crystal, symmetry, method, "unit cell volume (hexagonal axes, Z = 3) [Å³]"
ZnGeS2, R-3m, PET-MAD-S 1.6 (machine-learned potential), 216.2